First-principles data

According to r2SCAN with HSE06 band edges, N_O in Li₄SeO₅ (No. 15) (reduced coordinates (0, 0.37, 0.25), position 4e) has a spectral width of the emission at T = 300 K (h⁺ capture, initial q = -1) of 0.73 eV.

According to r2SCAN, the (101) surface of NbMo3 (Immm) has a surface energy σ of 3.32 J m⁻².

At the r2SCAN level, Heusler Ru₂TiAl shows an unscreened Drude plasma energy of 4.85 eV, a lowest plasmon energy ħω_pl of 8.17 eV, an αs (opaque sample) of 48 %, a daylight transmittance of a 10 nm film of 19 % and a mean imaginary part of the interband dielectric function from 800 to 2500 nm of 12.

According to HSE06, V_Co in orthorhombic yttrium cobaltite has a charge-state transition level (-2/-1) referenced to the VBM of 0.39 eV, a charge-state transition level (-2/-1) under the CBM of 2.77 eV, a charge-state transition level (-3/-2) referenced to the VBM of 1.11 eV and a charge-state transition level (-3/-2) under the CBM of 2.06 eV.

At the SevenNet-l3i5 (machine-learned potential) level, In₃Ga₂P₂Sb₃ (No. 160) (under uniaxial strain of -0.5% in the [0001] direction) shows a lowest q = 0 optical phonon frequency ν_opt (minus sign if imaginary) of 25.93 cm^-1.

At the r2SCAN level, La₂MgIr₄P₃ (No. 115) shows a theoretical electronic band gap Eg with SOC included of 0.00 eV.

According to r2SCAN+rVV10 shifted to the HSE06 gap, Tl₆CdI₂Br₆ (No. 225) has a direct absorption onset at α = 10 μm⁻¹ of 3.85 eV, a coefficient of direct absorption for 589 nm light of 0.00 per μm and an ideal solar cell efficiency for a 0.5 μm thick absorber with direct absorption only of 2.8 %.

At the r2SCAN+rVV10 with HSE06 band edges level, V_N in C₁₀H₁₆N₂O₇ (No. 1) (1a site (0.05, 0.52, 0.8), in equilibrium with the host's decomposition products) shows a formation energy E_f of the defect with charge +1 for a Fermi level at the top of the valence band of 0.68 eV, a formation energy E_f of the defect with charge 0 for a Fermi level at the top of the valence band of 1.33 eV and a formation energy E_f of the defect with charge -1 for a Fermi level at the top of the valence band of 4.07 eV.

According to PET-OMat (a learned potential that was trained on PBE), at its own relaxed structure and not DFT's, Pt2Al3 (P-3m1) has a volume of 16.3 Å³ per atom.

At the r2SCAN level, the Mössbauer signal from 193Ir nuclei in RhIrPt₁₄ (No. 38) shows an Ir isomer shift relative to Ir metal of -0.48 mm/s.

At the r2SCAN+rVV10 level, Ca₄Bi₂O(001) on a Ca₄As₂O(001) substrate shows a work per unit area to separate the interface into two free surfaces of 1.24 J m⁻², a minimum interfacial distance of 3.00 Å and a potential step due to the interface dipole of 1.14 eV.

At the r2SCAN level, Sc₈As₄Se₃ (No. 12) shows a mean Sc Bader volume of 13.4 Å³, a mean As Bader volume of 30.8 Å³ and a mean Se Bader volume of 29.8 Å³.

According to r2SCAN with HSE06 band edges, Be_Si in BaBe₂Si₂O₇ (No. 31) (remark: further charges may be stable) has a charge-state transition level (-1/0) referenced to the VBM of 2.19 eV, a charge-state transition level (-1/0) under the CBM of 5.45 eV, a charge-state transition level (-2/-1) referenced to the VBM of 2.93 eV and a charge-state transition level (-2/-1) under the CBM of 4.71 eV.

According to r2SCAN with spin–orbit coupling, electrons in the conduction band of Sr₂(CN₂)F₂ (No. 164) has a thermopower at 300 K for a doping level of 1e+18 cm⁻³ of -433 μV/K, a thermopower at 300 K for a doping level of 1e+19 cm⁻³ of -240 μV/K, a thermopower at 300 K for a doping level of 1e+20 cm⁻³ of -84 μV/K and a thermopower at 300 K for a doping level of 1e+21 cm⁻³ of -20 μV/K.

At the r2SCAN+rVV10 level, Ag₂HgSnTe₂S₂ (No. 5) shows a splitting of the top two valence bands of 0.03 eV.

According to r2SCAN+U, LiGdUF₈ (No. 82) has an electron effective mass for density of states calculations of 32 m₀, a 300 K effective density of conduction-band states NC of 4.6e+21 per cm³, a spacing of the two lowest conduction bands in the spin channel of the CBM of 0.30 eV, a separation between Ec↑ and Ec↓ of 1.08 eV, a density-of-states mass md* for holes of 26 m₀ and a 300 K effective density of valence-band states NV of 3.4e+21 per cm³.

According to r2SCAN+rVV10, SrCaSn2Te4 (P2/m) (at 300 K) has a percentage ratio of third-order to harmonic forces under classical thermal sampling of 23, a 100 × τ_4ph⁻¹/τ_total⁻¹ for heat-carrying modes of 22 and a wave-like tunneling share of κL in percent of 16.

According to r2SCAN+rVV10 with HSE06 band edges, Pa-3 PdAs2(110) on I41/amd CaCrO4(101) (remark: this method failed a lab check: a barrier's change between two metals on one substrate) has a barrier height ΦBn of 0.49 eV and a barrier height ΦBp of 3.07 eV.

According to r2SCAN, MoCrGaC (P-6m2) has an ωp of 3.05 eV, a vF,rms of 3.50 ×10⁵ m/s, a resistivity–mean free path product (ρλ) of 20.0 ×10⁻¹⁶ Ω m², a minimum plasma energy ħω_p of 1.72 eV, a plasma frequency along the direction where it is highest of 3.54 eV and a resistivity–mean free path product along the best axis of 15.4 ×10⁻¹⁶ Ω m².

At the r2SCAN with spin–orbit coupling level, electrons in the conduction band of Y₃WB₇ (No. 63) (remark: The undoped crystal's own electrons and holes change the coefficient by 10 μV/K or more up to 10²¹ per cm³ at 300 K, up to 10²¹ at 600 K and up to 10²¹ at 900 K, and the second set's often at heavier doping and lower temperature too. Those values hang on the overlap, and on giving electrons and holes the same relaxation time. r2SCAN can close a real gap. HSE06 gives these bands no gap) shows a thermopower at 300 K for a doping level of 1e+18 cm⁻³ of -19 μV/K, a thermopower at 300 K for a doping level of 1e+19 cm⁻³ of -20 μV/K, a thermopower at 300 K for a doping level of 1e+20 cm⁻³ of -24 μV/K and a thermopower at 300 K for a doping level of 1e+21 cm⁻³ of -26 μV/K.

At the r2SCAN+rVV10 and r2SCAN level, vanadium pentoxide (No. 12) shows an electron Fröhlich coupling constant of 2.54, a polaron binding energy for electrons of 241 meV, an αh of 3.00, a binding energy E_pol of a hole polaron of 294 meV and an average LO phonon energy of 92 meV.

At the PBEsol level, La2O3 (Pnma) (+0.5% biaxial strain in the (100) plane) shows an orientationally averaged effective hole mass (harmonic average) of 2.468 m₀, a total energy per atom referenced to zero strain of 0.342 meV atom⁻¹ and a ⟨σ∥⟩ (tension positive) of 0.887 GPa.

According to r2SCAN+rVV10, Ba4BiP2 (I-42d) has a m(Bi) of 0.14 Bohr magnetons and a m(P) of 0.10 Bohr magnetons.

According to r2SCAN with spin–orbit coupling, electrons in the conduction band of copper(I) phosphate (No. 164) (remark: The undoped crystal's own electrons and holes change the coefficient by 10 μV/K or more up to 10¹⁸ per cm³ at 600 K and up to 10¹⁹ at 900 K, and the second set's often at heavier doping and lower temperature too. Those values hang on the gap, and on giving electrons and holes the same relaxation time. r2SCAN usually makes a gap too narrow. HSE06 gives these bands a gap of 1.96 eV) has a peak τ-scaled power factor σS²/τ at 300 K of 8.5 ×10¹⁰ W/(m K² s), a peak τ-scaled power factor σS²/τ at 600 K of 20 ×10¹⁰ W/(m K² s) and a peak τ-scaled power factor σS²/τ at 900 K of 29 ×10¹⁰ W/(m K² s).

According to r2SCAN+rVV10, K₃BSe₃ (No. 15) has an electric field gradient Vzz at B of 2.19 ×10²¹ V/m², an EFG asymmetry parameter η at the B site of 0.08, an absolute value of eQV_zz/h at the boron nucleus of 2.15 MHz and a maximum boron nuclear quadrupole resonance (NQR) frequency of 1.07 MHz.

According to r2SCAN+rVV10, ruthenium(10-11) on a tetragonal hafnium oxide (001) substrate, fit 2 has a minimum interfacial distance of 2.02 Å and a potential step due to the interface dipole of 0.211 eV.

According to r2SCAN+rVV10, Tl₂BaSn₂Se₄ (No. 12) has an electric field gradient Vzz at Tl of -8.84 ×10²¹ V/m², an EFG asymmetry parameter η at the Tl site of 0.26, an electric field gradient Vzz at Ba of -8.94 ×10²¹ V/m², an EFG asymmetry parameter η at the Ba site of 0.67, an absolute value of eQV_zz/h at the barium nucleus of 51.0 MHz and a maximum barium nuclear quadrupole resonance (NQR) frequency of 27.3 MHz.

At the r2SCAN+U level, SrCo₄O₈ (No. 12) shows a mean Sr Bader volume of 19.4 Å³, a mean Co Bader volume of 6.9 Å³ and a mean O Bader volume of 13.0 Å³.

According to HSE06, V_O in melilite-type barium magnesium disilicate (reduced coordinates (0.36, 0.86, 0.75), position 4e) (remark: further charges may be stable) has a charge-state transition level (0/+1) referenced to the VBM of 3.12 eV and a charge-state transition level (0/+1) under the CBM of 3.15 eV.

According to r2SCAN, neutral V_N in Ba₂Mg₂Zn₂B₃As₄N₃ (No. 150) has a vacancy-induced Δμ_tot of 1 Bohr magnetons.

At the r2SCAN+rVV10 level, V₃B₂(100) on a gold(111) substrate, fit 4 shows a work per unit area to separate the interface into two free surfaces of 3.57 J m⁻², a minimum interfacial distance of 2.16 Å and a ΔΦ (film relative to the substrate) of -1.06 eV.

At the PBEsol level, NpSbTe (No. 129) shows an electronic density of states near the Fermi level (within about 0.2 eV) of 2.682 states/eV per atom, a spin polarisation of the electronic states near the Fermi level of 89.76 %, a modulus of rigidity (Hill average) of 37.70 GPa, an E_VRH of 95.96 GPa, a stiffness matrix element C11 of 115.7 GPa and a stiffness matrix element C12 of 81.75 GPa.